First-principles data

| compound | space group | method | worst-axis ρ0λ [×10⁻¹⁶ Ω m²] | degree of transport spin polarisation [%] |
|---|---|---|---|---|
| SnNi8Fe2 | C2/m | r2SCAN | 13.0 | 81 |